Crystal; Case; Theory; Remark; Charge-state transition level (0/−2) referenced to the VBM [eV]; Charge-state transition level (0/−2) under the CBM [eV]
amorphous Nb2O5; interstitial O, mean over sites; HSE; "this method failed its lab check; a learned potential made the glass"; 2.02; 2.29